At the an index that was given by hand level, MnNi4Al3 in Im-3m (gap: HSE06) (remark: with an index that was given by hand) shows a mask's best-focus shift between two pitches of 14.1 nm, a layer thickness d (OD = 3, λ = 193 nm) of 54 nm, a dense-line contrast of the mask of 92.6 %, a refractive index n of the film at 193 nm of 0.95 and a thin-film extinction coefficient (k) at λ = 193 nm of 2.09.